Simulation summary

r²SCAN run on BaSr3Ca2Mo2O12 (R3m) (remark: has imaginary modes; without LO-TO splitting) finished: top optical phonon = 842 cm-1
sX-LDA run on Sn2TiS3Se3 (P3m1), at 2 GPa finished: volume = 21.4 Å³/atom
r²SCAN + SOC run on C₂₂H₄₀N₄ (P1̄, no. 2) finished: r2SCAN gap with the coupling = 2.00 eV
r²SCAN+rVV10 run on Ba3CrS5 (P63/mcm) finished: mean Bader charge (Ba) = 1.45 e, mean Bader charge (Cr) = 1.39 e, mean Bader charge (S) = -1.15 e
r²SCAN-L run on SrTlO₆I (P312, no. 149) finished: mean electron mass = 0.44 m_e
r²SCAN+rVV10 run on Sb₈Te₉ (R3̄m, no. 166) finished: absorption of a small sphere in water (400 to 700 nm) = 6.9 μm²/μm³, absorption of a small sphere in water (700 to 1350 nm) = 1.7 μm²/μm³
r²SCAN run on Ag₅Au₆ (C2/m, no. 12) finished: calculated band gap = 0.00 eV
r²SCAN run on Y₃ScZn₄ (R3̄m, no. 166) finished: states at the Fermi level = 0.89 per eV per atom
r²SCAN run on MgNb₃Co₈ (P3m1, no. 156) finished: field gradient Vzz (Mg) = 0.25 ×10²¹ V/m², field gradient's asymmetry (Mg) = 0.00, quadrupole coupling size (Mg) = 1.18 MHz, highest NQR line (Mg) = 0.355 MHz
r²SCAN run on Mg₂PdBi₂ (Ibam, no. 72) finished: absorption of a small sphere in water (400 to 700 nm) = 17 μm²/μm³, absorption of a small sphere in water (700 to 1350 nm) = 7.2 μm²/μm³
r²SCAN run on Rb4SrU3O12 (Im-3m) finished: energy above hull = 0.0 meV/atom, cohesive energy = 5.80 eV/atom, density = 6.57 g/cm³, formation energy with spin-orbit coupling = -3.071 eV/atom
r²SCAN + SOC run on TmMgGa (P6̄2m, no. 189) (remark: The undoped crystal's own electrons and holes change the coefficient by 10 μV/K or more up to 10²⁰ per cm³ at 300 K, up to 10²¹ at 600 K and up to 10²¹ at 900 K, and the second set's often at heavier doping and lower temperature too. Those values, of which some even have their sign reversed, hang on the overlap, and on giving electrons and holes the same relaxation time. r2SCAN can close a real gap. In the DFT code and without spin-orbit coupling, HSE06 gives these bands no gap) finished: undoped conductivity over relaxation time (300 K) = 66 ×10¹⁸ per Ω m s, undoped conductivity over relaxation time (600 K) = 67 ×10¹⁸ per Ω m s, undoped conductivity over relaxation time (900 K) = 70 ×10¹⁸ per Ω m s
r²SCAN+rVV10 run on LiGa(NH₂)₄ (P2₁, no. 4) finished: energy above hull = 6 meV/atom, cohesive energy = 3.52 eV/atom, density = 1.97 g/cm³
r²SCAN run on GdPt₂ (Fd3̄m, no. 227), 155Gd Mössbauer spectrum finished: isomer shift against a source in SmPd3 (Gd) = 0.24 mm/s, quadrupole coupling (Gd) = 0.00 mm/s
HSE06 run on CsZnPdF₆ (Imma, no. 74) finished: sizes of the largest moments within atomic spheres (Pd) = 0.60 μB
r²SCAN run on Sc5Sn (Cmmm) finished: states at Fermi level with spin-orbit coupling = 0.82 per eV per atom
r²SCAN+rVV10 run on cubic ZrC, (1 0 0) face finished: work function = 4.17 eV; vs experimental value: ZrC (Fm-3m): work function = 3.9 eV
r²SCAN+rVV10 run on rock-salt MgO (100) with a tetragonal InGaP₂ (100) [zincblende (110)] overlayer finished: work of separation = 0.445 J/m², shortest distance across = 2.32 Å, interface dipole = 1.15 eV
PET-OMat-S (machine-learned potential) run on AgTlSSe (I2₁2₁2₁, no. 24) finished: bulk modulus = 43 GPa
r²SCAN run on Ba₂MgAl (Cmcm, no. 63) finished: field gradient Vzz (Al) = 0.52 ×10²¹ V/m², quadrupole coupling size (Al) = 1.86 MHz
r²SCAN+rVV10 run on Mn₂Ga₂S₅ (P3̄m1, no. 164) finished: electron mass (in the ab plane) = 0.22 m_e, electron mass (along c) = 0.52 m_e
HSE06 + SOC run on InAlN2 (I-42d), holes finished: highest power factor over relaxation time (300 K) = 26 ×10¹⁰ W/(m K² s), highest power factor over relaxation time (600 K) = 65 ×10¹⁰ W/(m K² s), highest power factor over relaxation time (900 K) = 88 ×10¹⁰ W/(m K² s)
r²SCAN run on Nb₆W₂Mo (C2/m, no. 12) finished: states at the Fermi level = 0.95 per eV per atom
r²SCAN shifted to the HSE06 gap run on NaGa(SeO₃)₂ (Pnma, no. 62) finished: onset of direct absorption at 1 per μm = 5.45 eV, calculated onset above band gap = 0.40 eV, onset of direct absorption at 10 per μm = 5.77 eV, direct absorption at 589 nm = 0.00 per μm, efficiency of an ideal solar cell 0.5 μm thick by direct absorption = 0.0 %